Computed values

| formula | symmetry | theory | remark | result |
|---|---|---|---|---|
| amorphous Si22B42N36 (at.%, 2.821 g/cc) | - | r2SCAN+rVV10 | a learned potential made the glass | harmonic heat capacity (500 K) 1.16 J/(g K); harmonic heat capacity (600 K) 1.26 J/(g K) |
| Ag3CuS2 | I41/a | DFT-r2SCAN | - | quadrupole coupling size (S) 5.72 MHz; highest NQR line (S) 3.25 MHz |
| SnGeN2 | I-42d | DFT-PBEsol | - | density of states within about 0.2 eV of the Fermi level 0.035 states/eV per atom |
| Fr4ZnAs2 | #166 | DFT-r2SCAN | - | lowest optical phonon at the zone centre (negative if imaginary) 24.10 cm⁻¹ |